formula, space group, system, method, remark, calculated E_gap [eV]
Cd2Hg3Se2TeS2, Pm, at 1.5 GPa, r2SCANh, doubtful, 0.23